crystal & space group & theory & result & experimental value \\
\hline
lithium perchlorate & Pnma, #62 & DFT (r2SCAN) & G 18.0 GPa; Young's modulus of elasticity 45.1 GPa; Poisson ratio (ν) 0.25; volumetric mass density 2.50 g cm⁻³; inverse volume compressibility 28.7 GPa; universal anisotropy factor A$_U$ 0.81 & density 2.4284 g/cm³ (298 K) \\
Pb5C2Ge3 & R3m & PET-OMAD-S (machine-learned potential) & formation enthalpy 0.90 eV/atom & - \\